| compound | space group | functional | result |
|---|---|---|---|
| rhombohedral Sn₄SO₇ | R3, no. 146 | vdW-DF2 | unit cell volume (hexagonal axes) 503.9 Å³; number of formula units Z 3 |
| Pb2SnO4 | P42/mbc | hybrid DFT (HSE06) | unit cell volume 495.0 Å³; number of atoms in the cell 28 |